{"compound": "hexagonal YbYGa4", "space_group": "P6/mmm", "method": "DFT-r2SCAN", "magnetic moment [μ_B/atom]": 0.03}
{"compound": "trigonal FePd5H", "space_group": "P3", "method": "DFT-r2SCAN", "magnetic moment [μ_B/atom]": 0.65}
{"compound": "tetragonal Rb2HfPdAs2", "space_group": "P-4m2", "method": "r²SCAN+rVV10", "magnetic moment [μ_B/atom]": 0.00}
{"compound": "orthorhombic Ca5Al2Sb6", "space_group": "Pbam", "method": "DFT-r2SCAN", "magnetic moment [μ_B/atom]": 0.00}